First-principles data

formula	symmetry	theory	remark	result
TlRuH2Cl8	P-1	r2SCAN+rVV10	-	effective mass of electrons 14.00 m₀
Sr3Rh2O7	I4/mmm	r²SCAN	-	4d-projected local density of states at the Fermi level per eV per strontium atom 0.056; 4d-projected local density of states at the Fermi level per eV per rhodium atom 1.29; 2p-projected local density of states at the Fermi level per eV per oxygen atom 0.26
ordered CoGe0.5Si1.5	R-3m, #166	r²SCAN	-	E_f -0.28 eV/atom
Ca2Ag4Zn3Al	P-4m2, #115	HSE	doubtful	near-Fermi-level density of states (DOS, window half-width ≈ 0.4 eV) 0.343 states/eV per atom
V4GaC2	Cmcm, #63	r²SCAN	-	B0 217 GPa
Y3AsS6	Cmc2_1, #36	r2SCAN shifted to the HSE06 gap	-	computed absorption onset energy minus bandgap 0.14 eV; direct absorption onset at α = 10 μm⁻¹ 2.75 eV; absorption coefficient at 589 nm from direct transitions 0.00 per μm; theoretical maximum power conversion efficiency of a 0.5 μm thick solar cell from direct absorption 10.0 %
BaSb2B2O7	R32, #155	r²SCAN	-	E_f -2.27 eV/atom
Nb3Co	Fm-3m	GGA-PBEsol	-	B0 201 GPa